DFT results

Ba2SrMgTe4 (P2/m) by PET-OMat-S (machine-learned potential) => formation enthalpy -1.47 eV atom⁻¹
Y₄N₂Br₃Cl₃ (Cm) by DFT (r2SCAN) => formation enthalpy -2.34 eV atom⁻¹
Cu₅AgNi (R3m) by PET-OMat-S (machine-learned potential) => formation enthalpy 0.09 eV atom⁻¹
Sc₄SbPTe₂ (P2/m) by DFT (r2SCAN) => formation enthalpy -1.39 eV atom⁻¹
InPd₃Si₄ (P2₁/m) by DFT (r2SCAN) => formation enthalpy -0.32 eV atom⁻¹
LaNbNi10 (Pmmm) by DFT (r2SCAN) => formation enthalpy -0.12 eV atom⁻¹
YCeH₂I₄ (P6̄m2) by r²SCAN+rVV10 => formation enthalpy -1.40 eV atom⁻¹
Cs3RbGeSi3 (P-43n) by DFT (r2SCAN) => formation enthalpy -0.19 eV atom⁻¹